crystal	space group	theory	result
TiPdGe	No. 216	HSE06	volume of the unit cell 205.6 Å³; number of formula units Z 4
cubic AlN	No. 216	r2SCAN+rVV10	cell volume V 83.20 Å³; number of formula units Z 4
K$_{2}$Te	No. 129	r2SCAN	unit cell volume (Z = 2) 251.7 Å³; volume per atom 41.95 Å³
Ni$_{3}$Si$_{5}$Sb	No. 156	LDA	unit cell volume (Z = 1) 128.0 Å³
In$_{3}$GaSe$_{3}$S	No. 8	PET-MAD-S 1.6+D3(BJ) (machine-learned potential)	volume of the unit cell 435.9 Å³; number of formula units Z 2
MoP	No. 194	MS1	cell volume V (4 atoms) 57.41 Å³; volume per atom 14.35 Å³
AuB$_{3}$P$_{3}$	No. 6	GFN1-xTB (tight binding)	unit cell volume (Z = 1) 120.2 Å³
Ba$_{2}$O	No. 129	r2SCAN	unit-cell volume 250.4 Å³; number of atoms in the cell 6; volume per atom 41.73 Å³
La3As2S	P-3m1	HSE06	volume of the conventional unit cell 168.4 Å³; number of atoms in the cell 6
Rh$_{8}$CuNi	No. 123	PBEsol	unit-cell volume 130.3 Å³; number of formula units Z 1
Heusler LiRhGa$_{2}$	-	rSCAN	conventional cell volume (16 atoms) 217.0 Å³; volume per atom 13.56 Å³
BGaAlP3	P3m1	SCAN+rVV10	volume of the conventional unit cell 104.0 Å³; number of atoms in the cell 6; volume per atom 17.34 Å³
In$_{2}$SbF	No. 187	LDA	conventional cell volume (8 atoms) 178.5 Å³; volume per atom 22.31 Å³
Rb$_{3}$TlGa$_{4}$Se$_{4}$Te$_{4}$	No. 21	PBEsol	cell volume (32 atoms) 947.2 Å³; volume per atom 29.60 Å³
chalcopyrite CdGeP$_{2}$	-	r2SCAN	unit cell volume (Z = 4) 359.4 Å³; volume per atom 22.46 Å³
ordered TiIn$_{0.5}$Al$_{0.5}$	No. 123	PBEsol	volume of the unit cell (4 atoms) 68.33 Å³
Sr$_{2}$RhBiN	No. 123	r2SCAN+rVV10	volume of the unit cell (5 atoms) 121.3 Å³
SrGe$_{2}$SiS$_{5}$	No. 8	PBE	volume of the conventional unit cell (18 atoms) 412.1 Å³
BeZn$_{2}$Se$_{2}$Te	No. 156	MACE-MPA-0 (machine-learned potential)	unit-cell volume 140.8 Å³; number of formula units Z 1; volume per atom 23.46 Å³
Hf$_{2}$NbMn$_{8}$Al	No. 156	r2SCAN	cell volume V 179.2 Å³; number of formula units Z 1
AgTaCl$_{6}$	No. 148	HSE06	unit cell volume (hexagonal axes, Z = 3) 644.4 Å³
BaCr$_{2}$Sb$_{2}$	No. 139	r2SCAN+rVV10	unit cell volume (Z = 2) 265.6 Å³
β-ReCl$_{4}$	No. 13	r2SCAN	unit cell volume 521.0 Å³; number of formula units Z 4
MgGeN$_{2}$	No. 14	PET-OMAD-S (machine-learned potential)	unit cell volume (16 atoms) 198.7 Å³